Calculated properties

SrBaCl4 [R-3m, rhombohedral] by r²SCAN+rVV10 -> me* in the ab plane 0.97 mₑ, electron effective mass along c 0.92 mₑ
Ho2SmRb3Te6 [C2/m, monoclinic] by r²SCAN+rVV10 -> me*[010] 0.42 mₑ, me*[100] 0.42 mₑ, out-of-plane (⊥ ab) electron effective mass m* 0.72 mₑ
CuPO4 [I-4, tetragonal] by r2SCAN -> me* in the ab plane 6.0 mₑ, electron effective mass along c 5.3 mₑ
La2TiVN5 [Cmc21] by r2SCAN -> me*[100] 0.47 mₑ, electron effective mass along c 0.65 mₑ, me*[010] 2.7 mₑ
Tl2KBSe3 [P21/m, monoclinic] by r²SCAN+rVV10 -> me*[010] 0.27 mₑ, electron effective mass at 14° from the normal to the ab plane 0.76 mₑ, conduction-band effective mass at 14° from the a axis 1.8 mₑ
BaBe(AsO4)F [Cc] by r2SCAN -> electron mass in a direction 17° away from the perpendicular to the b–c plane 0.54 mₑ, me*[010] 0.55 mₑ, electron effective mass at 17° from the c axis 0.56 mₑ
SnP2Se6 [R3, rhombohedral] by r²SCAN+rVV10 -> me* in the ab plane 0.21 mₑ, electron effective mass along c 0.64 mₑ
RbH3Se2 [Cmc21, orthorhombic] by r²SCAN+rVV10 -> electron effective mass along c 0.34 mₑ, me*[010] 0.39 mₑ, me*[100] 0.41 mₑ
AgNaC2 [P4/mmm, tetragonal] by r2SCAN -> me* in the ab plane 0.45 mₑ, electron effective mass along c 0.27 mₑ
Nd(NH2SO3)3·2H2O [P-1] by r²SCAN+rVV10 -> conduction-band effective mass at 19° from the a axis 2.2 mₑ, effective mass of electrons (13° from the normal to the a–c plane) 2.4 mₑ, electron effective mass at 23° from the normal to the ab plane 3.5 mₑ
Tl2HfI2Br4 [C2/m] by r²SCAN+rVV10 -> electron mass in a direction 6° away from the perpendicular to the b–c plane 1.0 mₑ, me*[010] 2.2 mₑ, electron effective mass at 6° from the c axis 2.5 mₑ
Al2BaSiS6 [P1, triclinic] by r2SCAN -> effective mass of electrons (16° from the normal to the a–c plane) 0.38 mₑ, effective electron mass at 17° to the [11−1] direction 0.45 mₑ, effective electron mass at 19° to the [101] direction 0.61 mₑ
NbCs3H8 [Cm, monoclinic] by r2SCAN -> effective electron mass at 7° to the [10−1] direction 1.4 mₑ, me*[010] 1.7 mₑ, effective electron mass at 16° to the [101] direction 1.9 mₑ
CdN2H6S [C2/c, monoclinic] by r²SCAN+rVV10 -> me*[010] 0.29 mₑ, electron mass in a direction 2° away from the perpendicular to the b–c plane 0.34 mₑ, electron effective mass at 2° from the c axis 0.36 mₑ
In2TeS2 [I41md, tetragonal] by r²SCAN+rVV10 -> me* in the ab plane 0.25 mₑ, electron effective mass along c 0.25 mₑ
NH4CuWSe4 [P1] by r²SCAN+rVV10 -> electron mass in a direction 23° away from the perpendicular to the b–c plane 1.7 mₑ, electron effective mass at 15° from the normal to the ab plane 2.2 mₑ, conduction-band effective mass at 18° to the b direction 2.8 mₑ
TaK2Br6 [P21/c, monoclinic] by r²SCAN+rVV10 -> out-of-plane (⊥ ab) electron effective mass m* 3.0 mₑ, me*[010] 3.5 mₑ, me*[100] 4.4 mₑ
ZnCuLaP2 [P3m1, trigonal] by r2SCAN -> me* in the ab plane 0.43 mₑ, electron effective mass along c 0.27 mₑ
iron tungstate [Pbcn, orthorhombic] by r²SCAN+U -> me*[010] 2.3 mₑ, me*[100] 5.0 mₑ, electron effective mass along c 36 mₑ
CuTlNaBr3 [P21/m, monoclinic] by r²SCAN+rVV10 -> me*[010] 0.42 mₑ, electron effective mass at 3° from the normal to the ab plane 0.45 mₑ, conduction-band effective mass at 3° from the a axis 1.7 mₑ
SrGaGeH [P3m1] by r2SCAN -> me* in the ab plane 0.20 mₑ, electron effective mass along c 0.90 mₑ
ZnBiF5 [C2/c, monoclinic] by r2SCAN -> me*[010] 0.67 mₑ, electron mass in a direction 2° away from the perpendicular to the b–c plane 0.76 mₑ, electron effective mass at 2° from the c axis 0.88 mₑ
Ba3Sc2P4O16 [P21/c, monoclinic] by r2SCAN -> effective electron mass at 4° to the [101] direction 12 mₑ, me*[010] 15 mₑ, effective electron mass at 6° to the [10−1] direction 36 mₑ
KCo2Se3 [P21/m] by r2SCAN -> electron effective mass at 2° from the c axis 5.8 mₑ, me*[010] 7.5 mₑ, electron mass in a direction 2° away from the perpendicular to the b–c plane 28 mₑ
InCeSe2 [R-3m, rhombohedral] by r²SCAN+rVV10 -> me* in the ab plane 12 mₑ, electron effective mass along c 18 mₑ
RuAgO4F [C2/m, monoclinic] by r2SCAN -> me*[010] 2.2 mₑ, electron effective mass at 18° from the normal to the ab plane 3.4 mₑ, conduction-band effective mass at 18° from the a axis 8.8 mₑ
PdCuF4 [P21/c, monoclinic] by r2SCAN -> effective electron mass at 7° to the [10−1] direction 3.0 mₑ, me*[010] 3.0 mₑ, effective electron mass at 8° to the [101] direction 3.3 mₑ
germanium monosulfide [P4/nmm, tetragonal] by r²SCAN+rVV10 -> me* in the ab plane 0.16 mₑ, electron effective mass along c 0.70 mₑ
CuPbO2Cl [Cmcm, orthorhombic] by r2SCAN -> me*[100] 1.9 mₑ, electron effective mass along c 2.4 mₑ, me*[010] 23 mₑ
GaInMgSe4 [I-4, tetragonal] by r²SCAN+rVV10 -> me* in the ab plane 0.19 mₑ, electron effective mass along c 0.22 mₑ
C6H5CuN4O2S [P21/c] by r²SCAN+rVV10 -> conduction-band effective mass at 15° from the a axis 2.4 mₑ, electron effective mass at 15° from the normal to the ab plane 7.5 mₑ, me*[010] 21 mₑ
VMgLi2F6 [R3, rhombohedral] by r²SCAN+U -> me* in the ab plane 0.62 mₑ, electron effective mass along c 0.61 mₑ